First-principles data

Formula, Symmetry, System, Functional, Lattice thermal conductivity [W/(m K)], Isotopically pure lattice thermal conductivity [W/(m K)], Lattice thermal conductivity in 100 nm grains [W/(m K)], Lattice thermal diffusivity [mm²/s], Isochoric heat capacity [MJ/(m³ K)], Heat capacity weighted anharmonic linewidth percent of frequency
BiZn2SbO6, "R3, No. 146", temperature: 300 K, r²SCAN, 1.8, 1.8, 1.4, 0.70, 2.51, 4.7
SnGe3S4, "Pm, No. 6", temperature: 300 K, r2SCAN+rVV10, 3.6, 3.8, 2.7, 2.0, 1.77, 1.5
BaSr2S3, Immm, at 600 K, r2SCAN+rVV10, 2.9, 2.9, 2.0, 2.0, 1.41, 3.6
CuZn(SO4)2, "P21/c, No. 14", temperature: 300 K, r²SCAN, 2.5, 2.5, 2.1, 1.1, 2.37, 2.7